Computed values

Formula & Symmetry & System & Theory & Remark & Result \\
\hline
Cs3B6H12Se4Br & P63mc & Se vacancy, site 2b at 1/3 2/3 0.28 & r2SCAN with HSE06 band edges & further charges may be stable & zero phonon line (electron capture at charge +1) 5.27 eV; relaxation energy (electron capture at charge +1) 1.10 eV; mean phonon energy (electron capture at charge +1) 94 meV; classical barrier to nonradiative capture (electron capture at charge +1) 3.96 eV; emission peak if radiative (electron capture at charge +1) 4.17 eV; emission width at 300 K (electron capture at charge +1) 0.78 eV \\
AlICl6 & P21 & Se on Cl's site, site 2a at 0.31 0.71 0.47 & r2SCAN+rVV10 with HSE06 band edges & further charges may be stable & zero phonon line (electron capture at charge 0) 1.33 eV; relaxation energy (electron capture at charge 0) 0.76 eV; mean phonon energy (electron capture at charge 0) 29 meV; lower bound on the Huang Rhys factor (electron capture at charge 0) 25.9; classical barrier to nonradiative capture (electron capture at charge 0) 0.11 eV; emission peak if radiative (electron capture at charge 0) 0.57 eV \\
O9 Ta2 Te2 & No. 14 & Va_Te, reduced coordinates (0.13, 0.64, 0.82), position 4e & r2SCAN with HSE06 band edges & - & zero phonon line (hole capture at charge -1) 2.53 eV; relaxation energy (hole capture at charge -1) 1.17 eV; mean phonon energy (hole capture at charge -1) 82 meV; classical barrier to nonradiative capture (hole capture at charge -1) 0.39 eV; emission peak if radiative (hole capture at charge -1) 1.35 eV; emission width at 300 K (hole capture at charge -1) 0.76 eV \\
rubidium indium sulfide RbIn5S8 & No. 12 & Va_Rb & r2SCAN with HSE06 band edges & further charges may be stable & zero phonon line (electron capture at charge 0) 1.85 eV; relaxation energy (electron capture at charge 0) 0.87 eV; mean phonon energy (electron capture at charge 0) 23 meV; lower bound on the Huang Rhys factor (electron capture at charge 0) 37.2; classical barrier to nonradiative capture (electron capture at charge 0) 0.28 eV; emission peak if radiative (electron capture at charge 0) 0.98 eV \\